Al8Cu3Rh in C2, monoclinic / MACE-MPA-0 (machine-learned potential) / unit cell volume (Z = 2): 361.8 Å³
Rb2ZrBr6 in Fm-3m / r2SCAN+rVV10 / unit cell volume: 1191 Å³ / number of formula units Z: 4 / volume per atom: 33.07 Å³
Ti4Nb4Mo in I4/mmm / r²SCAN / unit cell volume (Z = 2): 311.2 Å³
Ga2InTeSe2 in P3m1, trigonal / HSE06+D3(BJ) / unit cell volume: 321.3 Å³ / number of formula units Z: 2
wurtzite zinc selenide in P6_3mc, hexagonal / DFT-LDA / unit cell volume (Z = 2): 87.31 Å³
Ir3Mg2Si in P6_3/mmc, hexagonal / r²SCAN / unit cell volume (12 atoms): 184.2 Å³ / volume per atom: 15.35 Å³
BiSc2Te in C2/m, monoclinic / r²SCAN / unit cell volume (8 atoms): 210.8 Å³
Zn2CoMn9N12 in Fmmm / r²SCAN / unit cell volume: 872.6 Å³ / number of atoms in the cell: 96
TiF4 in I41/a / r2SCAN+U+rVV10 / unit cell volume: 1005 Å³ / number of formula units Z: 16
PbCa3Se in Pm-3m, cubic / r2SCAN+rVV10 / unit cell volume: 161.4 Å³ / number of atoms in the cell: 5
Tl7Hg2 in P-3m1, trigonal / r²SCAN / unit cell volume (9 atoms): 264.3 Å³ / volume per atom: 29.37 Å³
Zn3Cd2MgSe6 in Cm, monoclinic / MACE-MPA-0+D3(BJ) (machine-learned potential) / unit cell volume (Z = 2): 606.2 Å³ / volume per atom: 25.26 Å³
Fe5Y2C4 in Fmmm, orthorhombic / r²SCAN / unit cell volume: 484.0 Å³ / number of atoms in the cell: 44
willemite (zinc silicate) / SCAN / unit cell volume (hexagonal axes): 1556 Å³ / number of atoms in the cell: 126
TiZrCa2O6 in C2/m, monoclinic / rigid-ion Morse (force field) / unit cell volume: 244.6 Å³ / number of formula units Z: 2
Pd5Re in Cmmm, orthorhombic / GGA-PBEsol / unit cell volume (Z = 2): 173.4 Å³
ω-titanium / r²SCAN / unit cell volume: 51.05 Å³ / number of atoms in the cell: 3
Zn2Ru2Cr in I4/mmm, tetragonal / r²SCAN / unit cell volume (Z = 2): 131.5 Å³ / volume per atom: 13.15 Å³
Zn2Na3SbO6 in C2/m, monoclinic / r²SCAN / unit cell volume (Z = 2): 265.9 Å³
Ru2FrO8 in R-3m, rhombohedral / r²SCAN / unit cell volume (hexagonal axes, Z = 3): 640.5 Å³ / volume per atom: 19.41 Å³
SnCaSe2 in P4/mmm, tetragonal / BEEF-vdW / unit cell volume (Z = 1): 112.8 Å³
AlGaCl6 in C2 / PBE+D3(BJ) / unit cell volume: 365.1 Å³ / number of formula units Z: 2 / volume per atom: 22.82 Å³
K2Cu in P6/mmm / HSE / unit cell volume (Z = 1): 119.6 Å³
WZrSi in P-62m, hexagonal / MACE-MPA-0 (machine-learned potential) / unit cell volume: 150.6 Å³ / number of atoms in the cell: 9